- CaLaPd5Sb2 in P4/mmm, #123: r2SCAN meta-GGA crystal density 8.51 g/cm³
- C15H13ClN2O2S in P-1, #2: r²SCAN+rVV10 heat of formation -0.14 eV per atom